Simulation summary

Compound & Symmetry & Theory & Result \\
\hline
orthorhombic C10H8N6Se2Zn & Cmce, #64 & r2SCAN+rVV10 & E_f 0.04 eV per atom \\
monoclinic thallium magnesium gold selenide (TlMgAuSe2) & P2/c, #13 & r2SCAN+rVV10 & E_above_hull 71 meV atom⁻¹; cohesive energy (E_coh) 3.37 eV per atom; crystallographic density Dx 7.32 g/cm3; formation energy per atom including spin-orbit coupling -0.652 eV per atom \\